DFT results

| Compound | Symmetry | Theory | Remark | Gap slope with pressure [meV/GPa] | Calculated gap slope with log volume [eV] | Calculated least direct gap slope with log volume [eV] | Log moment slope with log volume | Hydrostatic bulk modulus [GPa] |
|---|---|---|---|---|---|---|---|---|
| CeDyS₃ | Pnma | DFT-r2SCAN | 4f levels left out; 4f moments left out | -74.2 | 5.77 | 1.86 | 0.16 | 77.8 |